Computed values

Q: What does MACE-MPA-0 (machine-learned potential) give for ZrTiTa2Nb4Ge4 in Pmm2?
A: The conventional cell volume is 210.6 Å³, the number of formula units Z is 1 and the volume per atom is 17.55 Å³.

Q: What does GGA-PBE give for Y3Ti3Al2C2 in P4mm?
A: The conventional cell volume is 187.7 Å³, the number of formula units Z is 1 and the volume per atom is 18.77 Å³.